DFT results

Crystal & Symmetry & System & Method & Remark & Result \\
\hline
scheelite VLuO4 & - & (001) facet, terminated by 2 O, with LuV beneath, from the bulk band edges & hybrid DFT (HSE06) & - & surface IP 8.5 eV \\
Zn2Al4Si5O18 & Cccm & - & DFT (r2SCAN) & - & modulus of elasticity in shear 47 GPa; E-modulus 128 GPa \\
Zr4RuAlN2 & P-6m2 & - & HISS & - & DOS within ~0.2 eV of EF 0.388 states/eV per atom \\
CdInAsS & R3m & holes & r²SCAN with spin–orbit coupling & The undoped crystal's own electrons and holes change the coefficient by 10 μV/K or more up to 10¹⁸ per cm³ at 600 K and up to 10¹⁹ at 900 K, and the second set's often at heavier doping and lower temperature too. Those values, of which some even have their sign reversed, hang on the gap, and on giving electrons and holes the same relaxation time. r2SCAN usually makes a gap too narrow. HSE06 gives these bands a gap of 0.80 eV & largest ratio of power factor to scattering time at 300 K with a thermopower of at least 100 μV/K in magnitude 3.9 ×10¹⁰ W/(m K² s); largest ratio of power factor to scattering time at 600 K with a thermopower of at least 100 μV/K in magnitude 17 ×10¹⁰ W/(m K² s) \\
EuRbCs2Cl6 & R-3m & - & r²SCAN+rVV10 & - & E_above_hull 44 meV atom⁻¹; E_coh 3.62 eV atom⁻¹; density ρ 3.12 g/cm³ \\
Ga5PtSc & P4/mmm & - & DFT (r2SCAN) & - & ρ × λ (worst axis) 25.4 ×10⁻¹⁶ Ω m² \\
SnGa9In2 & P4/mmm & - & DFT (r2SCAN) & - & average Bader charge of In 0.19 e; average Bader charge of Ga -0.05 e; average Bader charge of Sn 0.03 e \\
TaTiB2 & Amm2 & - & DFT (r2SCAN) & - & reflectance at 450 nm 42 %; reflectance at 550 nm 49 %; reflectance at 633 nm 50 %; reflectance at 650 nm 51 % \\
BeMn3Re2 & Cmcm & - & DFT (r2SCAN) & - & density ρ 12.60 g/cm³; decomposition energy ΔEd (compound minus competing phases) 149 meV atom⁻¹; E_coh 4.76 eV atom⁻¹; DOS(EF) 0.84 per eV per atom \\
AgGa5Te8 & C2 & holes & HSE06 with spin–orbit coupling & - & 300 K Seebeck coefficient when doped to 1e+18 carriers per cubic centimeter 383 μV/K; 300 K Seebeck coefficient when doped to 1e+19 carriers per cubic centimeter 211 μV/K; 300 K Seebeck coefficient when doped to 1e+20 carriers per cubic centimeter 110 μV/K; 300 K Seebeck coefficient when doped to 1e+21 carriers per cubic centimeter 32 μV/K \\
AmZnCl4 & I41/a & - & r²SCAN+rVV10 & - & theoretical VBM–CBM gap 1.2 eV \\
Ga2Ca3P4 & C2/c & (100) facet, Ga-terminated, with P beneath, from the bulk band edges & DFT (r2SCAN) & - & surface IP 4.3 eV \\